Simulation summary

ordered ScP0.5As0.5 (R-3m, #166); r2SCAN-L; unit cell volume (hexagonal axes): 234.5 Å³; number of atoms in the cell: 12
CuPt (Amm2, #38); EAM (force field); unit cell volume (Z = 2): 52.97 Å³
Rh3YSi2 (Imma, #74); r2SCAN; unit cell volume (24 atoms): 377.0 Å³; volume per atom: 15.71 Å³
Ag3AuSO4Te (P2_13, #198); r2SCAN; unit cell volume (40 atoms): 668.0 Å³
AuCsSe (Cmcm, #63); PBEsol; unit cell volume (Z = 4): 425.6 Å³
ZnCd3Ti4B7 (Cmcm, #63); r2SCAN; unit cell volume: 702.6 Å³; number of formula units Z: 4; volume per atom: 11.71 Å³
MnFePdNi (Pmm2); RPBE; unit cell volume: 54.58 Å³; number of atoms in the cell: 4; volume per atom: 13.64 Å³
CuSn2 (Fm-3m); r2SCAN; unit cell volume: 265.5 Å³; number of formula units Z: 4